compound  space group  theory  result
CsBiSnTe3  P21/m  r²SCAN+rVV10 shifted to the HSE06 gap  index of refraction for b-polarized light (589 nm) 3.61; principal refractive index at 589 nm (31° from a) 3.48; n (λ = 589 nm, E at 53° to c) 4.17
MoLuO4Br  P-1  r²SCAN shifted to the HSE06 gap  n(589 nm) at 15° from the b axis 2.04; principal refractive index at 589 nm (21° from a) 2.12; refractive index at 589 nm nearly normal to the ab plane 2.16
AgAs2O6  C2/c  r²SCAN shifted to the HSE06 gap  index of refraction for b-polarized light (589 nm) 2.55; n (λ = 589 nm, E at 4° to c) 2.62; refractive index n for 589 nm light polarised nearly normal to the b–c plane 2.84
TiCs2Br4  I4/mmm  r²SCAN+U+rVV10 shifted to the HSE06 gap  RI at 589 nm (polarization ⊥ c) 1.80; refractive index at 589 nm for light polarized along c 1.81
Ti2OF5  P3221  r²SCAN+U shifted to the HSE06 gap  RI at 589 nm (polarization ⊥ c) 1.97; refractive index at 589 nm for light polarized along c 1.73
MnCsF4  P4/n  r²SCAN+U shifted to the HSE06 gap  RI at 589 nm (polarization ⊥ c) 1.64; refractive index at 589 nm for light polarized along c 1.61
PdSrF4  Fddd  r²SCAN shifted to the HSE06 gap  n (E ∥ a, λ = 589 nm) 1.68; index of refraction for b-polarized light (589 nm) 1.56; refractive index at 589 nm for light polarized along c 1.67
PdCdCsF6  Imma  r²SCAN shifted to the HSE06 gap  n (E ∥ a, λ = 589 nm) 1.64; index of refraction for b-polarized light (589 nm) 2.63; refractive index at 589 nm for light polarized along c 1.66